Computed values

* Ca8 N5 [F-43m, No. 216]: DFT (r2SCAN) unit cell volume 1060 Å³, number of formula units Z 4
* ordered In0.25Ga0.75Te [P3m1, No. 156]: r2SCAN+rVV10 unit cell volume 253.7 Å³, number of atoms in the cell 8
* As2 Ni2 Sr1 [I4/mmm, No. 139]: DFT (PBEsol) unit cell volume (10 atoms) 172.0 Å³, volume per atom 17.20 Å³
* gold (Au) [I4/mmm, No. 139]: optB88-vdW cell volume V (2 atoms) 36.32 Å³
* In1 Mo1 O6 Ti1 [P42nm, No. 102]: r2SCAN+U unit cell volume 206.5 Å³, number of atoms in the cell 18
* As4 Fe4 Se3 Te1 [P1, No. 1]: DFT (r2SCAN) unit cell volume 196.4 Å³, number of formula units Z 1
* Ag2 Hg1 S2 Se2 Si1 [Fmm2, No. 42]: DFT (r2SCAN) volume of the conventional unit cell (32 atoms) 772.2 Å³
* Ga1 La2 Si3 [Pmm2, No. 25]: HISS+SOC cell volume (6 atoms) 130.8 Å³
* Al1 Bi2 Ga2 P1 [I-4m2, No. 119]: DFT-LDA conventional cell volume (Z = 2) 319.6 Å³
* Co1 Mg30 O32 Sn1 [P4/mmm, No. 123]: r2SCAN+U unit cell volume (64 atoms) 613.8 Å³, volume per atom 9.590 Å³
* Cs2 F6 In1 Na1 [Fm-3m, No. 225]: hybrid DFT (HSE06) unit-cell volume 722.8 Å³, number of formula units Z 4
* CuAu-ordered Ga2AsSb: DFT-LDA conventional cell volume 99.83 Å³, number of formula units Z 1